With r²SCAN, we obtain for NaSmTiO4 (space group P4/nmm) a hole Fröhlich coupling constant of 7.84 and an average LO phonon energy of 64 meV. Calculations on SrCa5Se6 (space group C2/m) with r2SCAN+rVV10 and r2SCAN yield a hole Fröhlich coupling constant of 1.73, a binding energy of the hole polaron of 56 meV, an effective mass of the hole polaron of 1.0 m₀ and an average LO phonon energy of 32 meV.